r2SCAN meta-GGA gives Zr4GaN2 (Cmcm) a CIELAB lightness of 75, a redness (a*) of 1, a CIELAB b* of 1 and a CIELAB chroma of 2.

DFT (PBEsol) predicts that B2 CoGa has a magnetic moment of 0.0 μB per atom.

r2SCAN meta-GGA gives BiAlO3 (100) (Pnma) (5.4 Å thick) a surface electron affinity of 2.0 eV.

r2SCAN meta-GGA predicts that Fe2PtAl (F-43m) has an ε2^inter(3 eV) of 13 and an ε2^inter(5 eV) of 7.3.

MACE-MPA-0 (machine-learned potential) predicts that Cu3NiTeSe3 (R3m) has a V/N of 22 Å^3/atom.

r2SCAN meta-GGA predicts that CaTiGe2O7 (C2) has a directionally averaged hole effective mass (harmonic mean) of 2.083 m_0.

DFT (PBEsol) gives Cs2CdTe2 (Ibam) a heat of formation of -0.9 eV/atom.

SCAN+rVV10 predicts that Pt2Si3 (P-4c2) (remark: doubtful: it includes the strain energy of another functional's geometry) has a heat of formation of -0.3 eV/atom.

G₀W₀@r2SCAN+U with spin-orbit coupling gives ZnVO3 (C2/c) (start: r²SCAN+U) an exchange splitting of the conduction band minimum from G0W0 on top of r2SCAN+U including spin-orbit coupling of 0.59 eV.

r2SCAN meta-GGA predicts that SrHfWO6 (P-31c) (at a temperature of 600 K) has a frequency at 50% cumulative lattice thermal conductivity of 49 cm⁻¹ and a frequency at 90% cumulative lattice thermal conductivity of 154 cm⁻¹.

r2SCAN meta-GGA gives ZnGeAsP (Cc) (remark: signs depend on the cell's orientation) a SHG coefficient d32 of 128 pm/V, a SHG coefficient d31 of -127 pm/V, a SHG coefficient d11 of 28.0 pm/V, a SHG coefficient d12 of -3.96 pm/V, a SHG coefficient d33 of 1.30 pm/V and a SHG coefficient d13 of 0.68 pm/V.

r2SCAN and HSE06 gives Nd3MnAlS7 (P6_3) a piezoelectric stress coefficient e33 maximized over crystal orientation of 1.60 C/m², a maximum longitudinal piezoelectric strain coefficient of 41.8 pC/N, a highest piezoelectric d constant for shear deformation of 43.5 pC/N, an absolute value of the hydrostatic piezoelectric charge coefficient of 13.2 pC/N, a longitudinal piezoelectric g constant maximised over direction of 180 mV m/N and a max. thickness-mode k² of 17.9 %.

HSE06 hybrid DFT predicts that a neutral Ge-on-Si antisite (GeSi) in ordered LaFeGe0.5Si0.5 (P4mm) (24-atom supercell, elemental reference states) (remark: doubtful: it includes the strain energy of another functional's geometry) has a defect formation energy of 0.3 eV.

r2SCAN+rVV10 predicts that SrPd4Bi12 (Im-3) has a reflectance dip wavelength of 390 nm and a dip reflectance of 55 %.

r2SCAN meta-GGA gives NaEuB12 (Fm-3m) a magnetic moment of 0.0 μB per atom.

HSE06 hybrid DFT predicts that SrMoF6 (C2/m) has a theoretical electronic band gap of 2.3 eV.

SevenNet-0 (machine-learned potential) gives Ga8Sn (I4/mmm) (remark: without LO-TO splitting) a highest phonon wavenumber at q = 0 (without LO–TO splitting) of 116 cm⁻¹.

r2SCAN meta-GGA predicts that HfTiB3 (Cmcm) has a partial DOS of Hf 5d states at EF per eV and Hf atom of 0.91, a partial DOS of Ti 3d states at EF per eV and Ti atom of 0.44 and a partial DOS of B 2p states at EF per eV and B atom of 0.096.

r2SCAN meta-GGA predicts that Chevrel phase NaMo6S8 has a mass density of 5.10 g/cc, a decomposition energy (negative if stable) of 5 meV per atom, a cohesive energy of the solid of 4.79 eV/atom and a density of states at the Fermi energy of 0.55 per eV per atom.

GW (G₀W₀@r2SCAN) predicts that Cd2ZnS3 (Imm2) has a theoretical min. direct gap of 2.58 eV, a VBM quasiparticle weight Z of 0.77, a spectral weight of the quasiparticle peak at the CBM of 0.81, a theoretical Eg (with SOC) of 2.57 eV and a theoretical direct gap Eg,dir with spin-orbit coupling included of 2.57 eV.

DFT (PBEsol) gives 15R-SiC (R3m) (+1.6% uniaxial strain along [11-20]) a lowest zone-center optical phonon frequency (negative if imaginary) of 160.0 cm⁻¹.

r2SCAN meta-GGA gives HfTi5Ga6 (Immm) a DOS at the Fermi level of 0.62 per eV per atom.

r2SCAN meta-GGA gives the (112) surface of CoAl6 (Cmcm) (no spin) a specific surface energy of 1.0 J/m2.

r2SCAN+rVV10 predicts that stannite-type Cu2HgGeTe4 has a plasma frequency ωp of 0.51 eV, a square root of the mean-square Fermi velocity of 3.14 ×10⁵ m/s, a ρ0λ product of 685 ×10⁻¹⁶ Ω m², a smallest principal plasma frequency of 0.47 eV, a largest intraband plasma frequency of 0.54 eV and a resistivity × MFP along the best axis of 650 ×10⁻¹⁶ Ω m².

DD-RSH-CAM gives N on S's site in Cu2MgSiS4 (Pmn21) (site 2a at 0 0.7 0.34) (remark: further charges may be stable) a (0/-1) defect level above the top of the valence band of 1.61 eV and a (0/-1) defect level below the bottom of the conduction band of 2.22 eV.

r2SCAN+U shifted to the HSE06 gap predicts that CsVF4 (P2/c) has a zero-frequency electronic refractive index of 1.54, an electronic contribution to the dielectric constant of 2.38, an optical constant n at 589 nm of 1.56, a long-wavelength birefringence of 0.047, an optical anisotropy Δn (589 nm) of 0.049 and a Vd of 64.

PET-OMat-S (machine-learned potential) predicts that W3VN4 (P3m1) has a lowest zone-center optical phonon frequency (negative if imaginary) of 41.37 cm⁻¹.

r2SCAN+rVV10 predicts that CaInSb (Cmcm) has an In–In nearest-neighbor distance of 2.80 Å, an In–Sb nearest-neighbor distance of 2.91 Å and a Ca–Sb nearest-neighbor distance of 3.17 Å.

r2SCAN+rVV10 gives Cs2ZnBr4 (100) (Pnma) (outermost layer Cs, subsurface 2 Br, Br, Zn and Cs) an occupied surface-state level above the bulk VBM of 0.61 eV and an azimuthally averaged tensile surface stress of 0.1 N/m.

r2SCAN meta-GGA gives CuRuTi2 (P4/mmm) a density of states within about 0.4 eV of the Fermi energy of 0.816 states/eV per atom.

r2SCAN+rVV10 predicts that P63/mmc Mg(10-11) on P31c Ge3N4(10-10) (remark: this method failed a lab check: work of separation) has a separation work of 2.83 J/m2.

r2SCAN meta-GGA gives an O vacancy defect (VO) in alpha-SnO a (+2/0) defect level above the top of the valence band of 0.05 eV.